DFT results

Task: estimate the r2SCAN+D3(BJ) result for Sb4Se4Br3Cl [Cm].
Answer: unit cell volume 708.5 Å³ and number of formula units Z 2

Q: What does HISS give for CuZnGaSe3 [Cm]?
A: The unit cell volume is 265.8 Å³ and the number of atoms in the cell is 12.